Computed values

## Ga<sub>4</sub>AsSb<sub>3</sub> (space group Cm)
MACE-MPA-0 (machine-learned potential) results
unit cell volume (16 atoms): 452.6 Å³

## magnesium dititanate (space group Cmc2<sub>1</sub>)
PBE results
unit cell volume (32 atoms): 372.8 Å³
volume per atom: 11.65 Å³

## sulvanite (Cu<sub>3</sub>VS<sub>4</sub>)
AM05 results
unit cell volume (8 atoms): 152.7 Å³
volume per atom: 19.09 Å³

## PbFCl-type lanthanum fluoride selenide (space group P4/nmm)
PBEsol results
unit cell volume: 119.4 Å³
number of atoms in the cell: 6
volume per atom: 19.91 Å³

## V<sub>7</sub>Mo<sub>3</sub>Cr<sub>2</sub> (space group I4/mmm)
r²SCAN results
unit cell volume (24 atoms): 327.1 Å³

## lithium peroxide (space group P-6m2)
r²SCAN results
unit cell volume (4 atoms): 32.47 Å³

## CaGe7N10 (space group Pc)
r²SCAN results
unit cell volume: 502.9 Å³
number of formula units Z: 2

## YPt<sub>3</sub>B (space group Pm-3m)
PBEsol results
unit cell volume (Z = 1): 78.65 Å³

## Na<sub>4</sub>Sb<sub>2</sub>O<sub>5</sub> (space group P1)
r²SCAN results
unit cell volume (11 atoms): 174.8 Å³

## ScInN2 (space group P3m1)
PBEsol results
unit cell volume: 58.78 Å³
number of atoms in the cell: 4
volume per atom: 14.70 Å³

## TiWS<sub>3</sub>Se (space group P3m1)
rev-vdW-DF2 results
unit cell volume (Z = 2): 228.9 Å³
volume per atom: 19.08 Å³

## Zn<sub>4</sub>Te<sub>3</sub>S (space group P-43m)
PBEsol results
unit cell volume: 204.7 Å³
number of atoms in the cell: 8

## Hf<sub>2</sub>TiNi (space group P4mm)
mBEEF results
unit cell volume (Z = 1): 68.23 Å³
volume per atom: 17.06 Å³

## TiPtS<sub>4</sub> (space group C2/m)
PBE+D3(BJ) results
unit cell volume (12 atoms): 219.7 Å³

## Pd<sub>2</sub>Co<sub>13</sub> (space group P-1)
PET-OMat-S (machine-learned potential) results
unit cell volume (15 atoms): 173.1 Å³

## TiCo<sub>7</sub> (space group Fm-3m)
r²SCAN results
unit cell volume: 361.9 Å³
number of atoms in the cell: 32

## InRu2P (space group Cmcm)
MACE-MPA-0 (machine-learned potential) results
remark: doubtful: it relaxed to a cell whose proportions differ from the given one's by over 8%
unit cell volume: 244.6 Å³
number of formula units Z: 4
volume per atom: 15.29 Å³

## CsRbV<sub>2</sub>N<sub>4</sub> (space group F-43m)
vdW-DF-cx results
unit cell volume: 570.6 Å³
number of formula units Z: 4
volume per atom: 17.83 Å³

## RuSbAs (space group P2/m)
r²SCAN results
unit cell volume: 116.0 Å³
number of atoms in the cell: 6

## GaIn<sub>3</sub>P<sub>3</sub>Sb (space group Cm)
r²SCAN+SOC results
unit cell volume (16 atoms): 423.2 Å³

## BaSrAlO<sub>2</sub>(BO<sub>3</sub>) (space group P4bm)
r²SCAN results
unit cell volume (Z = 2): 225.0 Å³
volume per atom: 12.50 Å³

## Fe<sub>6</sub>AlGe (space group P4/mmm)
PET-OMat-S (machine-learned potential) results
unit cell volume: 96.88 Å³
number of atoms in the cell: 8

## ErPdBi (space group F-43m)
vdW-DF2 results
unit cell volume: 327.0 Å³
number of formula units Z: 4
volume per atom: 27.25 Å³

## KAlGeO4 (space group I-4)
PBEsol results
unit cell volume: 224.7 Å³
number of atoms in the cell: 14